With r²SCAN, we obtain for Nb2RhIr (P4/mmm) a bulk modulus of 255 GPa.